First-principles data

AlHf3S6 (C2/m) by r2SCAN+rVV10 -> net moment per formula unit 0.00 μB
MnAl3Ge (P21) by DFT-r2SCAN -> net moment 0.00 μB/formula unit
BaMn2O4 (Pbcn) by DFT-r2SCAN -> net magnetic moment 0.00 μB per formula unit
CuFeW₂O₈ (C2/c) by DFT-r2SCAN (remark: another spin order may be lower) -> magnetic moment per formula unit 5.00 μB
Eu₂Ag₂Pb (P4₂/mnm) by PBE+U (remark: another spin order may be lower) -> total magnetic moment 14.51 μB/formula unit
Ni₃Ag₂IrCu₉ (Cm) by DFT-r2SCAN (remark: another spin order may be lower) -> net moment per formula unit 2.15 μB
Hf₂FeNiBi₂ (I4̄2d) by DFT-r2SCAN -> total magnetic moment per formula unit 0.00 μB
Pr₅GeSi₂ (I4/mcm) by DFT-r2SCAN (remark: 4f moments left out) -> magnetic moment per formula unit 0.98 μB
Ta2Ge (I4/mcm) by r2SCAN+rVV10 -> net magnetic moment 0.00 μB/formula unit
Fe₆Cu₃PdNi₂ (P4/mmm) by SCAN+rVV10 (remark: another spin order may be lower) -> net moment 18.87 μB/formula unit
Gd₂Fe₁₂P₇ (P6̄) by PBE+U (remark: another spin order may be lower) -> net moment per formula unit 14.62 μB
BaTaNbO6 (P312) by DFT-r2SCAN -> total magnetic moment 0.00 μB per formula unit
Cs₂NaGaF₆ (I4̄) by DFT-r2SCAN -> total magnetization per formula unit 0.00 μB
Na₂MnNpCl₈ (P2/m) by r2SCAN+U -> total magnetic moment per formula unit 8.00 μB
GdNi₄Si (Cmmm) by DFT-HSE06 -> magnetic moment 6.37 μB/formula unit
bismuth vanadium tetraoxide (Cm) by DFT-r2SCAN -> total magnetization per formula unit 0.00 μB
SrPtSb (P6̄m2) by r2SCAN+rVV10 -> net magnetic moment 0.00 μB/formula unit
lead zinc tungstate (Pmn2₁) by DFT-r2SCAN -> net magnetic moment 0.00 μB/formula unit
dilithium sulfide (P6̄2m) by DFT-HSE06 -> magnetic moment 0.00 μB/formula unit
BaCu₂S₂ (Pnma) by DFT-r2SCAN -> total spin moment per formula unit 0.00 μB
tetragonal ferrous telluride by rev-vdW-DF2 (remark: other calculations of this phase find no net moment) -> net moment 1.95 μB/formula unit
Ti₄Al₃C₆ (P6₃/mmc) by DFT-r2SCAN -> magnetic moment 0.00 μB per formula unit
CrTiN2 (R-3m) by DFT-r2SCAN -> net moment per formula unit 2.03 μB
ThCoBi (F-43m) by r2SCAN+rVV10 -> net moment 0.00 μB/formula unit